Computed values

Crystal & Symmetry & Theory & Result \\
\hline
thallic sulfide & Cc, monoclinic & r2SCAN+rVV10 & unit cell volume (Z = 4) 515.8 Å³ \\
Ca$_2$MoRe$_2$O$_{12}$ & C2/c, monoclinic & r²SCAN & volume of the unit cell (Z = 4) 971.0 Å³ \\
orthorhombic Fe$_7$C$_3$ & Pnma, orthorhombic & PBEsol, at 300 K with vibrations, on the crystal relaxed again in that & conventional cell volume 351.2 Å³; number of formula units Z 4; volume per atom 8.780 Å³ \\
CoMnS$_3$ & P2$_1$/m, monoclinic & PET-OMat-S (machine-learned potential) & unit cell volume (10 atoms) 155.4 Å³ \\